Calculated properties

With RPBE, we obtain for MnCo5Al4(110) surface (space group P4/mmm) an energy of hydrogen adsorption with the revised Perdew–Burke–Ernzerhof (RPBE) functional of -0.59 eV, an energy of sulfur adsorption with the revised Perdew–Burke–Ernzerhof (RPBE) functional of -2.28 eV and a DFT-RPBE ΔΔE_ads(H − S) of 1.68 eV.
With r2SCAN, we obtain for Co8MnS8 (space group Fm-3m) an unscreened free-electron (Drude) plasma energy of 1.54 eV, an energy of the lowest plasmon mode of 22.18 eV, a −Re(ε)/Im(ε) at a wavelength of 633 nm of 0.11, a solar absorptivity of the opaque material of 44 %, a visible light transmission (VLT) through a 10 nm film of 27 % and a mean ε2 over 800–2500 nm (interband only, no Drude term) of 34.
With r2SCAN, we obtain for Fe4CoNi (space group C2/m) a ρλ product along the least favorable axis of 9.67 ×10⁻¹⁶ Ω m² and a current spin polarization of 68 %.
Calculations on FrCe(SO4)2 (space group P-3) with r2SCAN+U yield a CBM effective mass of 42.00 m₀.
With r2SCAN, we obtain for LaCu4As3 (space group P4/mmm) a La-site Vzz of 4.00 ×10²¹ V/m², an asymmetry parameter η of the La EFG tensor of 0.00, a magnitude of e²qQ/h at the La site of 19.9 MHz, a highest pure quadrupole resonance frequency of lanthanum of 4.27 MHz, a Cu-site Vzz of -1.45 ×10²¹ V/m² and an asymmetry parameter η of the Cu EFG tensor of 0.41.
Calculations on P4/mmm TiAlN2(001) [rock salt (100)] on P63/mmc MoSe2(0001) with r2SCAN+rVV10 yield a shortest interatomic distance across the interface of 2.73 angstrom and an interface dipole of -2.78 eV.
Calculations on C13H18O2S5 (space group C2/c) with r2SCAN+rVV10 yield an n-type DOS effective mass of 5.2 m₀, an effective density of states in the conduction band at 300 K of 3e+20 per cm³, an energy separation to the next conduction band of 0.00 eV, a valence-band hole effective mass of 6.3 m₀, a hole density-of-states effective mass of 5.5 m₀ and an effective density of states for holes at T = 300 K of 3.3e+20 per cm³.
With WC, we obtain for Pt2Pd3Cu (space group P4/mmm) (under uniaxial strain of +1.6% in the [100] direction) an electronic DOS in a window of about ±0.2 eV centered on the Fermi energy of 1.539 states/eV per atom.
Calculations on AgCuScSe3 (space group Cmcm) with r2SCAN+rVV10 yield an Im ε_inter at ħω = 0.5 eV of 21, an Im ε_inter at ħω = 0.75 eV of 14, an Im ε_inter at ħω = 1 eV of 10, an Im ε_inter at ħω = 1.25 eV of 6.0, an Im ε_inter at ħω = 1.5 eV of 2.4 and an Im ε_inter at ħω = 2 eV of 2.8.
Calculations on Li2CdPuCl8 (space group P2/m) with r2SCAN+U yield a distance between the nearest lithium and chlorine atoms of 2.45 angstrom, a distance between the nearest cadmium and chlorine atoms of 2.52 angstrom and a distance between the nearest plutonium and chlorine atoms of 2.58 angstrom.
Calculations on Y2Cu4P5 (space group I4/mmm) with r2SCAN yield a mean Y Bader volume of 14.3 Å3, a mean Cu Bader volume of 11.7 Å3 and a mean P Bader volume of 20.1 Å3.
Calculations on amorphous Si47C30N17H6 at 2.497 g/cm³ with r2SCAN+rVV10 (remark: a learned potential made the glass) yield a Cahill-Pohl lower limit to the thermal conductivity at 300 K of 1.5 W/m·K, a κ_min (Cahill-Pohl, high-T limit) of 2.1 W/m·K, a longitudinal speed of sound of 9.20 km s⁻¹ and a transverse elastic wave velocity of 5.87 km s⁻¹.
Calculations on Mg2PdO4 (space group Cmmm) with HSE06 yield a unit cell dimension a of 5.962 angstrom, a length of lattice vector b of 8.473 angstrom, a lattice constant c of 2.991 angstrom, a ρ of 4.815 g/cc and a ⟨dNN⟩ of 2.022 angstrom.
With r2SCAN, we obtain for LaSb3O9 (space group Cmcm) an a-axis electron effective mass of 0.35 m₀, an effective electron mass in the b direction of 0.38 m₀ and an electron effective mass along c of 0.40 m₀.
With r2SCAN+D3(BJ), we obtain for TiTeHI (space group R3m) a volume per atom of 21 Å³ per atom.
Calculations on Pb3Se2I2 (space group C2/m) with r2SCAN+rVV10 yield a distance between the nearest lead and selenium atoms of 2.90 angstrom and a distance between the nearest lead and iodine atoms of 3.23 angstrom.
With r2SCAN+U, we obtain for CaFeTeO6 (space group P-31c) (remark: Force constants that were fitted to randomly displaced supercells do give a clearly imaginary mode, which these waves may have missed) an O c-axis RMS displacement at 298 K of 0.092 angstrom and an rms vibrational amplitude of oxygen in a direction perpendicular to c at 298 K of 0.085 angstrom.
With r2SCAN+rVV10, we obtain for SrIrSb2 (space group Immm) a ⟨q_Bader⟩(Sr) of 1.38 e, a ⟨q_Bader⟩(Ir) of -1.17 e and a ⟨q_Bader⟩(Sb) of -0.10 e.
With r2SCAN and r2SCAN+rVV10, we obtain for TmAgTe2 (space group P-421m) (remark: signs depend on the cell's orientation) an electronic contribution to the Pockels coefficient r41 of 0.14 pm/V and an electronic contribution to the Pockels coefficient r63 of 0.13 pm/V.
With r2SCAN, we obtain for a neutral Zr monovacancy in ZrIn2 (space group I41/amd) (at the Zr-rich extreme) a defect formation energy without geometry optimisation of 1.81 eV and a total magnetic moment change ΔM of 0.0 μ_B.
With PBEsol, we obtain for Cs2NiPdCoS4 (space group C2/m) a volume per atom of 24 Å³ per atom.
With r2SCAN, we obtain for SrNi5B2 (space group Immm) an electronic DOS at the Fermi energy of 0.37 per eV per atom.
With r2SCAN+rVV10, we obtain for Ba2Sn2Sb2As (space group C2/m) an As 4p contribution to N(EF) in states per eV per As atom of 0.41.
With r2SCAN, we obtain for La8NiAu2 (space group C2/m) a volume per atom of 30 Å³ per atom.
With PET-OMat-S (machine-learned potential), we obtain for La7YO12 (space group Pm) (ε_biax = +0.8% in the (001) plane) a volume per atom of 16 Å³ per atom.
Calculations on Y3Cu2Ge3 (space group Cmcm) with r2SCAN yield a volume per atom of 20 Å³ per atom.
With PBE0-1/3, we obtain for GaAlSSe2 (space group Cc) a min. optical phonon freq. at Γ (imag. as negative) of 68.52 cm^-1.
With r2SCAN, we obtain for FeCo7 (space group Cmmm) a modulus of rigidity of 91.4 GPa, an elastic modulus of 239 GPa, a Poisson's ratio ν of 0.31, a ρ of 8.88 g/cc, a bulk modulus (K) of 207 GPa and a Ranganathan–Ostoja-Starzewski anisotropy index of 2.4.
With r2SCAN+SOC, we obtain for In3AlAs2Sb2 (space group Pmm2) (remark: doubtful: the gap is so narrow that the bands may be crossed or inverted) a calculated lowest direct band-gap energy E_dir of 0.142 eV.
With r2SCAN+rVV10, we obtain for Cs11Tl6Cl29 (space group C2/m) an n-type DOS effective mass of 0.92 m₀, an effective density of states in the conduction band at 300 K of 2.2e+19 per cm³, an energy separation to the next conduction band of 0.56 eV, a valence-band hole effective mass of 4.3 m₀, a hole density-of-states effective mass of 4.6 m₀ and an effective density of states for holes at T = 300 K of 2.5e+20 per cm³.
Calculations on CeP2O6F2 (space group P-3m1) with r2SCAN+rVV10 shifted to the HSE06 gap yield a n⊥c (λ = 589 nm) of 1.87 and a refractive index n in the crystallographic c direction at λ = 589 nm of 1.69.
Calculations on Y8Ga3Te4S (space group R-3m) with r2SCAN+rVV10 yield a wavelength at the reflectance minimum of 530 nm and a reflectance R(λ_dip) of 31 %.